Within r²SCAN, PdCuC [P-3] is found to have a cell volume of 861.8 Å³ and a number of atoms in the cell of 72.
NaPtPS₄ [I4/mcm, #140] was studied in r2SCAN+D3(BJ)-ATM, where its unit cell volume equals 642.5 Å³ and its number of formula units Z equals 4.
RbMnSe₂ [I4̄m2, #119] was studied in MACE-MPA-0 (machine-learned potential), where its unit cell volume (Z = 2) equals 232.8 Å³ and its volume per atom equals 29.09 Å³.
CuSbSiTe₄ [I4̄, #82] was studied in B3LYP, where its conventional cell volume (14 atoms) equals 504.0 Å³ and its volume per atom equals 36.00 Å³.
Within r²SCAN, Ti5MoZn4 [P4/mmm] is found to have a unit cell volume of 155.5 Å³, a number of atoms in the cell of 10 and a volume per atom of 15.55 Å³.
Within HSE06, Zr₄TiGa [P4/mmm, #123] is found to have a unit cell volume (Z = 1) of 125.4 Å³.
Within r²SCAN, Ta₂Mo [I4/mmm, #139] is found to have a unit-cell volume (6 atoms) of 102.7 Å³.
Within CHGNet 0.3.0 (machine-learned potential), InGaSb₂ [P3m1, #156] is found to have a unit cell volume of 132.6 Å³ and a number of atoms in the cell of 4.
Within r2SCAN+rVV10, PtSnS4 [P2/c] is found to have a cell volume of 257.5 Å³, a number of atoms in the cell of 12 and a volume per atom of 21.46 Å³.
BiIn₄Te₃ [I4/mmm, #139] was studied in r2SCAN+rVV10, where its volume of the unit cell (16 atoms) equals 474.7 Å³.
Within r²SCAN, Pd₉In₂Sn [P3̄m1, #164] is found to have a cell volume V (Z = 1) of 191.9 Å³ and a volume per atom of 15.99 Å³.
Within r²SCAN, Au₃GaAl₂ [P2₁/m, #11] is found to have a unit cell volume (Z = 2) of 206.6 Å³ and a volume per atom of 17.22 Å³.